Within r2SCAN, K2EuSiSe5 (space group P21/c) is found to have a formation energy per atom of -1.28 eV/atom.
Within HSE06, triclinic VO(SeO3)·H2O (space group P-1, #2) is found to have a theoretical monolayer bandgap Eg of 3.81 eV.
monoclinic Sn2CoMg2 (space group P2_1/m, #11) was studied in r2SCAN, where its elastic modulus c11 equals 127 GPa, its elastic modulus c12 equals 34.8 GPa, its elastic modulus c13 equals 24.0 GPa, its elastic modulus c22 equals 112 GPa, its elastic modulus c23 equals 30.2 GPa and its elastic modulus c33 equals 104 GPa.
Within r2SCAN, CdBe4S2Se3 (space group Imm2) is found to have a lowest Γ-point phonon frequency excluding acoustic modes (imaginary reported as negative) of 49.87 1/cm, a mean clamped-ion dielectric constant of 5.620 and a long-wavelength refractive index n∞ averaged over polarisation directions of 2.371.
NiAl(110) on Ta2C(01−12) (anti-CdI2 structure) was studied in r2SCAN+rVV10, where its work of separation equals 3.28 J m⁻², its W_adh (upper limit 2 × metal surface energy) equals 3.28 J m⁻², its contact angle equals 50 degrees and its interlayer distance at the interface equals 1.87 Å.
Within r2SCAN, tetragonal In2Cu2PdFeZr2 (space group P-4m2, #115) is found to have a DOS(EF) of 0.48 per eV per atom.
The (001) facet of triclinic ZrHf7O16 (space group P-1, #2) (outermost layer 2 O, subsurface 2 Hf, 2 O, 2 O, 2 Hf, 2 O, 2 O and HfZr, from the bulk band edges) was studied in HSE06, where its surface electron affinity equals 2.03 eV.
monolayer MoTe2 on TiC(100) was studied in r2SCAN+rVV10, where its Wad (unrelaxed) equals 0.595 J m⁻², its equilibrium interlayer distance deq equals 3.052 Å, its work function Φ of the contact equals 4.645 eV and its vacuum level (VL) shift due to the added sheet equals -0.369 eV.
Within r2SCAN, orthorhombic Si2Se (space group Imma, #74) is found to have a high-frequency dielectric constant ε∞ (r2SCAN) of 6.99.
A sheet of AsSeCl (space group P63mc) (2 layers) was studied in HSE06+D3(BJ), where its theoretical Eg^dir equals 1.399 eV.
Within SevenNet-l3i5+D3(BJ) (machine-learned potential), K4ThSe4 (space group C2/m) is found to have a bulk elastic modulus of 22 GPa.
Cu14GaSi (space group Amm2) was studied in r2SCAN, where its Si 3p PDOS per atom integrated over occupied states equals 3.3 and its normalized first moment of the occupied Si 3p projected density of states about EF equals -4.80 eV.
A neutral copper-site vacancy (V_Cu) in hexagonal Cu2Mg (space group P6_3/mmc, #194) (Wyckoff position 2a at (0, 0, 0), Cu-rich limit) was studied in r2SCAN, where its defect formation enthalpy ΔHf equals 0.98 eV.
Within LDA, cubic AlAu2Mg (space group Fm-3m, #225) is found to have a cell volume per atom of 16.0 Å3/atom.
Within r2SCAN, the (11-20) facet of trigonal Zn3HgS3Te (space group P3m1, #156) (6.0 Å thin film) is found to have a surface electron affinity of 3.81 eV.
Within PBEsol, rhombohedral HgMn2C (space group R-3m, #166) (parallel spin configuration) is found to have a lattice parameter a of 2.967 Å, a c lattice constant of 19.24 Å, a ρ_calc of 10.95 g/cm^3 and an average nearest-neighbor distance of 2.179 Å.
trigonal Mg2BaSb2 (space group P-3m1, #164) was studied in r2SCAN with spin–orbit coupling (remark: The undoped crystal's own electrons and holes change the coefficient by 10 μV/K or more up to 10¹⁸ per cm³ at 900 K, and the second set's often at heavier doping and lower temperature too. Those values hang on the gap, and on giving electrons and holes the same relaxation time. r2SCAN usually makes a gap too narrow. HSE06 gives these bands a gap of 1.14 eV), where its 600 K conductivity-to-relaxation-time ratio (undoped) equals 0.00052 ×10¹⁸ per Ω m s and its 900 K conductivity-to-relaxation-time ratio (undoped) equals 0.024 ×10¹⁸ per Ω m s.
TiNb2Sn (space group P42/mmc) was studied in PET-OMat-S (machine-learned potential), where its cell volume per atom equals 18.7 Å3/atom.
tetragonal Al5CoWTi3 (space group P4mm, #99) was studied in EAM (force field) (remark: doubtful: it relaxed to a cell whose proportions differ from the given one's by over 8%), where its Hill shear modulus equals 29.98 GPa, its Hill-averaged Young's modulus equals 80.69 GPa, its elastic tensor component C11 equals 176.5 GPa, its elastic tensor component C12 equals 53.31 GPa, its elastic tensor component C13 equals 68.65 GPa and its elastic tensor component C33 equals 89.15 GPa.
trigonal Sn2GeBr6 (space group P-3m1, #164) was studied in HSE06, where its theoretical bandgap energy equals 2.44 eV.
Within r2SCAN, tetragonal AgPt4Sr2Ge3 (space group P-4m2, #115) is found to have a Fermi-level DOS projected onto Sr 4d orbitals (per eV per Sr atom) of 0.37, a Fermi-level DOS projected onto Pt 5d orbitals (per eV per Pt atom) of 0.35, a Fermi-level DOS projected onto Ag 4d orbitals (per eV per Ag atom) of 0.075, a Fermi-level DOS projected onto Ge 4s orbitals (per eV per Ge atom) of 0.055 and a Fermi-level DOS projected onto Ge 4p orbitals (per eV per Ge atom) of 0.53.
Within r2SCAN, rhombohedral CrMn4Se8 (space group R-3m, #166) is found to have a lattice parameter a of 7.298 Å and a c lattice constant of 18.15 Å.
Within r2SCAN, LiThAgAs2 (space group P3m1) is found to have a formation energy per atom of -0.97 eV/atom.
AlN(10-10) on Ru(10-10) was studied in r2SCAN+rVV10 (remark: an idealized interface; this method failed its lab check), where its high-frequency (clamped-ion) inverse interface capacitance equals -2.1 m²/F and its clamped-ion equivalent oxide thickness change ΔEOT equals -0.7 Å.